Computed values

When Mg2CaS3 (space group P-3m1) is calculated with r2SCAN meta-GGA, the electron effective mass m* is 0.52 m_0.
We ran GLLB-SC on BeCd6S7 (space group R3) and found that its electron effective mass m* is 0.19 m_0.
When C38H34Br2P2Pd (space group P-1) is calculated with r²SCAN+rVV10, the electron effective mass m* is 15.00 m_0.
We ran DFT (PBEsol) on CdBa2TeO6 (space group R-3) and found that its electron effective mass m* is 0.32 m_0.
We ran vdW-DF-cx on C12H10Cl2CdN2O4 (space group P-1) and found that its electron effective mass m* is 5.86 m_0.
When Tl3At2Br (space group Immm) is calculated with r²SCAN+rVV10, the electron effective mass m* is 0.29 m_0.
We ran r2SCAN meta-GGA on AgTeO5N (space group Pbcn) and found that its electron effective mass m* is 1.50 m_0.
When Al3Ga2As3Sb2 (space group Imm2) is calculated with MS-B86bl, the electron effective mass m* is 0.11 m_0.
We ran LAK on Tl2LaAcS4 (space group P2/m) (remark: doubtful) and found that its electron effective mass m* is 1.06 m_0.
We ran r2SCAN meta-GGA on Na2ZnPO5H (space group P2_1/c) and found that its electron effective mass m* is 0.52 m_0.
We ran r²SCAN+U on V3O4F2 (space group P1) and found that its electron effective mass m* is 2.70 m_0.
When GaLiSTe (space group Cc) is calculated with r2SCAN meta-GGA (remark: doubtful), the electron effective mass m* is 0.53 m_0.
We ran r2SCAN meta-GGA on PbCu4P10 (space group R3m) and found that its electron effective mass m* is 0.25 m_0.
When Zn3HgSSe3 (space group Cm) (+1.2% equibiaxial strain in (001)) is calculated with r2SCAN meta-GGA, the electron effective mass m* is 0.10 m_0.